First-principles data

* Fe<sub>4</sub>GdB (space group P6/mmm, no. 191): PBEsol+DMFT at 600 K with a fixed double counting magnetic-ion contribution to the states at the poorer edge of the DMFT gap (0 if there is no gap or a wide band sets it) 0.00 %, DMFT lasting moment m averaged over the Fe sites 1.33 Bohr magnetons